With r²SCAN+SOC, we obtain for Y4GaPS2 [P2/m] a unit-cell volume of 182.8 Å³ and a number of atoms in the cell of 8.

With DFT-PBEsol, we obtain for MgCdZnO3 [P21/m] a conventional cell volume (12 atoms) of 128.2 Å³ and a volume per atom of 10.68 Å³.

With SOGGA, we obtain for PdPtSi [P4/nmm] a unit cell volume of 87.58 Å³ and a number of formula units Z of 2.

With r²SCAN0, we obtain for Li3NiCoMnO6 [C2] a unit-cell volume (24 atoms) of 197.0 Å³.

Calculations on 2H-zinc sulphide with DFT (LDA) yield a unit cell volume (Z = 2) of 74.68 Å³.

With PET-OMat-S (machine-learned potential), we obtain for Ni2Pt [Immm] a conventional cell volume (6 atoms) of 75.27 Å³.

With DFT-PBEsol, we obtain for ordered Cs0.5K0.5AsF6 [P-1] a unit cell volume (16 atoms) of 258.2 Å³.

With PET-OMAD-S (machine-learned potential), we obtain for CuGePTe [R3m] a unit cell volume (hexagonal axes, 12 atoms) of 273.6 Å³.

With DFT-r2SCAN, we obtain for ZnRh2O4 (zinc rhodium oxide) [Fd-3m] a volume of the conventional unit cell (56 atoms) of 618.8 Å³ and a volume per atom of 11.05 Å³.

Calculations on Mg3Sc6Hf2Ti [Cmmm] with DFT-PBEsol (remark: doubtful: it relaxed to a cell whose proportions differ from the given one's by over 8%) yield a unit cell volume (24 atoms) of 531.9 Å³.

Calculations on MgCdZn4O6 [R3] with DFT-PBEsol yield a unit cell volume (hexagonal axes, Z = 3) of 447.8 Å³.

With MS-B86bl, we obtain for Zr2Co [I4/mcm] a unit cell volume (12 atoms) of 219.6 Å³.

With DFT (LDA), we obtain for Ga2Al3O8 [C2/m] a unit-cell volume of 247.4 Å³, a number of formula units Z of 2 and a volume per atom of 9.517 Å³.

With DFT-PBEsol, we obtain for HfTi2B6 [R-3m] a unit cell volume (hexagonal axes, 27 atoms) of 239.9 Å³ and a volume per atom of 8.885 Å³.

Calculations on LaPtSn [Imm2] with DFT-r2SCAN yield a unit cell volume of 295.1 Å³, a number of formula units Z of 4 and a volume per atom of 24.59 Å³.

With DFT-PBEsol, we obtain for collinsite (Ca2MgH4P2O10) a volume of the conventional unit cell (Z = 1) of 184.0 Å³.